Ga5N3As2 [Cm] by DFT (PBE) → volume of the unit cell (Z = 2) 322.0 Å³
ZnSnO2 [#99] by DFT-LDA → volume of the unit cell 64.45 Å³, number of formula units Z 1
MgCoB4 [P6/mmm] by r2SCAN meta-GGA → volume of the unit cell (Z = 1) 50.76 Å³
AlCdSiN3 [#4] by MS-B86bl → volume of the unit cell 138.6 Å³, number of atoms in the cell 12
Cu2LuSi2 [#139] by PET-MAD-S 1.6 (machine-learned potential) → volume of the unit cell (10 atoms) 149.6 Å³
PdBaSb2 [#63] by MACE-MPA-0 (machine-learned potential) → volume of the unit cell (Z = 4) 464.7 Å³
LuSeO3F [#2] by r2SCAN meta-GGA → volume of the unit cell 186.5 Å³, number of atoms in the cell 12, volume per atom 15.54 Å³
TiAl2MnO6 [#146] by DFT (PBEsol) (remark: not the ground state) → volume of the unit cell (hexagonal axes) 283.2 Å³, number of formula units Z 3, volume per atom 9.441 Å³
xenotime-type gadolinium(III) arsenate by PBE0 → volume of the unit cell 326.2 Å³, number of formula units Z 4
Sn2HgGe12As2 [#164] by r2SCAN+rVV10 → volume of the unit cell 407.3 Å³, number of formula units Z 1
hexagonal cadmium monosulfide by vdW-DF-cx → volume of the unit cell (4 atoms) 101.0 Å³
InYbI4 [#10] by r2SCAN+rVV10 → volume of the unit cell (Z = 1) 239.2 Å³, volume per atom 39.86 Å³
In4AgAu [#123] by PET-MAD-S 1.6 (machine-learned potential) → volume of the unit cell (6 atoms) 144.1 Å³
KAgO [Cmc21] by r2SCAN meta-GGA → volume of the unit cell 297.4 Å³, number of formula units Z 4
Ta2K4Se9 [#2] by r2SCAN0 → volume of the unit cell (30 atoms) 956.1 Å³
GeTe (germanium(II) telluride) [#194] by DFT-LDA → volume of the unit cell (4 atoms) 103.4 Å³
AlGaMg [#141] by r2SCAN meta-GGA → volume of the unit cell (24 atoms) 427.9 Å³
beta-SeO2 [Pmc21] by r2SCAN+rVV10 → volume of the unit cell (Z = 4) 167.2 Å³
Hf2Sr2SiCl5 [#71] by vdW-DF2 → volume of the unit cell 542.5 Å³, number of atoms in the cell 20
Cd5Mg3O8 [#156] by DFT (PBEsol) → volume of the unit cell 233.9 Å³, number of formula units Z 1
trigonal elemental selenium by DFT-LDA → volume of the unit cell 69.22 Å³, number of atoms in the cell 3
Ca4AgAuN2 [Amm2] by r2SCAN meta-GGA → volume of the unit cell (16 atoms) 318.1 Å³
RuTiSr2O6 [#123] by r2SCAN meta-GGA (remark: doubtful) → volume of the unit cell 120.4 Å³, number of formula units Z 1
GaCu4Fe3 [#123] by SevenNet-0 (machine-learned potential) → volume of the unit cell (Z = 1) 95.64 Å³